First-principles data

zircon-type lanthanum(III) phosphate | r2SCAN | average Bader volume of La 17.8 Å^3 | average Bader volume of P 2.8 Å^3 | average Bader volume of O 15.5 Å^3
rhombohedral Zn<sub>3</sub>GaRhO<sub>6</sub> (space group #160) | r2SCAN + spin-orbit coupling (remark: The undoped crystal's own electrons and holes change the coefficient by 10 μV/K or more up to 10¹⁸ per cm³ at 600 K and up to 10¹⁹ at 900 K, and the second set's often at heavier doping and lower temperature too. Those values, of which some even have their sign reversed, hang on the gap, and on giving electrons and holes the same relaxation time. r2SCAN usually makes a gap too narrow. HSE06 gives these bands a gap of 2.30 eV; The holes are so heavy that they may hop rather than move in bands, which the calculation assumes) | electrical conductivity per relaxation time σ/τ of the undoped material at 600 K 0.0026 ×10¹⁸ per Ω m s | electrical conductivity per relaxation time σ/τ of the undoped material at 900 K 0.062 ×10¹⁸ per Ω m s
Na4Cd2Si3O10 (space group C2/c) | r2SCAN | elastic modulus c<sub>44</sub> 40.8 GPa | elastic modulus c<sub>55</sub> 27.8 GPa | elastic modulus c<sub>66</sub> 29.7 GPa | elastic modulus c<sub>15</sub> -3.5 GPa | elastic modulus c<sub>25</sub> -6.7 GPa | elastic modulus c<sub>35</sub> -5.3 GPa
hexagonal chromium dinitride (CrN<sub>2</sub>) (space group #187) | r2SCAN | dimensionless Fröhlich coupling strength for electrons 0.011 | conduction-band polaron binding energy 0.89 meV | polaronic electron mass 1.1 m_0 | hole polaron coupling constant (Froehlich alpha) 0.008 | hole polaron binding energy 0.67 meV | polaron mass for holes 0.64 m_0
triclinic Cu<sub>2</sub>NiV<sub>3</sub>(PO<sub>4</sub>)<sub>6</sub> (space group #1) | r2SCAN+U | calculated band gap 0.2 eV
tetragonal BaAg<sub>2</sub>F<sub>8</sub> (space group #97), neutral Va<sub>Ag</sub>, 33 atoms/cell | r2SCAN | calculated widest gap in the density of states around E<sub>F</sub> 1.497 eV | calculated HOMO-LUMO gap 0.561 eV
RbK2Rh3F12 (space group R-3m) | r2SCAN | Rb 4p orbital occupancy per atom 6.0 | band center ε_4p − E<sub>VBM</sub> of occupied Rb states -8.55 eV | K 3p orbital occupancy per atom 6.0 | band center ε_3p − E<sub>VBM</sub> of occupied K states -11.90 eV | Rh 4d orbital occupancy per atom 7.1 | band center ε_4d − E<sub>VBM</sub> of occupied Rh states -2.07 eV
copper (Cu), (100) surface plane, top layer Cu, then Cu | r2SCAN | surface energy per unit area 1.8 J m-2 [experiment: surface energy = 1.7 J/m² (single crystal, (100) face, 300 K)]
tetragonal ordered Hf<sub>0.8</sub>Zr<sub>0.2</sub>Zn (space group #123) | r2SCAN | 5d-projected local density of states at the Fermi level per eV per hafnium atom 0.33 | 4d-projected local density of states at the Fermi level per eV per zirconium atom 0.33 | 3d-projected local density of states at the Fermi level per eV per zinc atom 0.006
TaRh2 (space group I41/amd) | r2SCAN | product of resistivity and electron mean free path along the least favourable axis 30.2 ×10⁻¹⁶ Ω m²
tetragonal FrLiCdPo<sub>2</sub> (space group #119) | r2SCAN+rVV10 | zz component of the Cd electric-field-gradient tensor in its principal axis system 1.19 ×10²¹ V/m² | η of the EFG at Cd 0.00 | zz component of the Po electric-field-gradient tensor in its principal axis system -50.0 ×10²¹ V/m² | η of the EFG at Po 0.64
monoclinic RhIr<sub>2</sub>Cu (space group #12) | r2SCAN | modulus of rigidity 149 GPa | tensile modulus 382 GPa | Poisson's ratio ν 0.28 | D<sub>calc</sub> 16.9 g cm⁻³ | bulk modulus of elasticity 294 GPa | universal elastic anisotropy index 0.45